Simulation summary

CoHfIrSc (No. 216) by LDA => volume of the conventional unit cell 246.8 Å³, number of atoms in the cell 16
Al6Cu7GaO14 (No. 176) by r2SCAN => volume of the conventional unit cell (56 atoms) 562.2 Å³
eta-Al2NiOTi3 by r2SCAN => volume of the conventional unit cell 1450 Å³, number of atoms in the cell 112
As3SSc4 (No. 65) by r2SCAN+D3(BJ) => volume of the conventional unit cell 311.4 Å³, number of formula units Z 2
CdO6Sr5 (No. 47) by PBE+D3 => volume of the conventional unit cell 197.0 Å³, number of formula units Z 1
InS2Sm (No. 166) by HSE06 => volume of the conventional unit cell (hexagonal axes, 12 atoms) 323.9 Å³
Ba2CuO6W (No. 139) by PBEsol => volume of the conventional unit cell (20 atoms) 264.2 Å³, volume per atom 13.21 Å³
AlAsInP (No. 31) by MACE-MPA-0 (machine-learned potential) => volume of the conventional unit cell (8 atoms) 198.4 Å³